AuGeTe (P-3m1) by r2SCAN+D4 => volume of the unit cell 168.5 Å³, number of formula units Z 2
Zr2Ir (I4/mcm) by PET-MAD-S 1.6 (machine-learned potential) => volume of the unit cell (12 atoms) 244.1 Å³